Simulation summary

With DFT (r2SCAN), we obtain for Fe<sub>8</sub>Hf<sub>3</sub>In (R3m) a density of states at the Fermi level with spin-orbit coupling of 0.61 per eV per atom.